| crystal | space group | system | theory | result |
|---|---|---|---|---|
| Nd1 S2 Tl1 | R$\bar{3}$m, #166 | at 300 K | r²SCAN+rVV10 | lattice thermal conductivity 2.0 W m⁻¹ K⁻¹; isotope-pure lattice thermal conductivity (LTC) 2.0 W m⁻¹ K⁻¹; lattice thermal conductivity κ$_L$ for 100 nm grains 1.5 W m⁻¹ K⁻¹; phonon thermal diffusivity D$_{ph}$ 1.4 mm²/s; volumetric heat capacity at constant volume 1.43 MJ/(m³ K); heat-capacity-weighted mean anharmonic linewidth relative to frequency (%) 3.9 |
| YCu2B2C | I4/mmm | - | DFT-r2SCAN | carbon 2p occupation number per atom 3.3; DOS-weighted average of E − E$_F$ over occupied C 2p states -5.32 eV |
| Ca3CuGa3Ge2 | P-62m | - | DFT-r2SCAN | magnitude of C$_Q$(Cu) 2.43 MHz; highest pure quadrupole resonance frequency of copper 1.22 MHz; EFG tensor eigenvalue V$_{zz}$ for Ga -4.94 ×10²¹ V/m²; asymmetry parameter of the electric field gradient at Ga 0.01; magnitude of C$_Q$(Ga) 20.4 MHz; highest pure quadrupole resonance frequency of gallium 10.2 MHz |
| Cd1 Pb3 S1 Se3 | Imm2, #44 | +1% biaxial strain in the (001) plane | rVV10 | mean atomic volume 28.6 Å3/atom |
| C3 Ge3 Pb1 Si5 | P3m1, #156 | on the lattice of SnSi5C3Ge3 | GFN1-xTB (tight binding) | DOS within ~0.4 eV of E$_F$ 0.207 states/eV per atom |
| ABW-type LiZnAsO$_4$·H$_2$O | - | - | DFT-r2SCAN | EFG tensor eigenvalue V$_{zz}$ for Li -0.059 ×10²¹ V/m²; asymmetry parameter of the electric field gradient at Li 0.22; magnitude of C$_Q$(Li) 0.057 MHz; highest pure quadrupole resonance frequency of lithium 0.029 MHz; EFG tensor eigenvalue V$_{zz}$ for Zn -2.46 ×10²¹ V/m²; asymmetry parameter of the electric field gradient at Zn 0.21 |
| Cr1 Ni7 | Fm$\bar{3}$m, #225 | - | DFT-r2SCAN | chromium 3d occupation number per atom 5.2; DOS-weighted average of E − E$_F$ over occupied Cr 3d states -2.07 eV; nickel 3d occupation number per atom 8.8; DOS-weighted average of E − E$_F$ over occupied Ni 3d states -2.28 eV |
| Ge2 Ir3 Sn2 | C2/m, #12 | - | DFT-r2SCAN | bare plasma frequency ω$_{pl}$ 4.45 eV; root mean square (RMS) electron velocity on the Fermi surface 5.20 ×10⁵ m/s; bulk resistivity × electron mean free path 14.3 ×10⁻¹⁶ Ω m²; lowest free-carrier plasma energy 3.03 eV; highest plasma frequency ω$_p$ in any direction 5.83 eV; product of bulk resistivity and mean free path (ρ$_{0λ}$) along the optimal axis 9.18 ×10⁻¹⁶ Ω m² |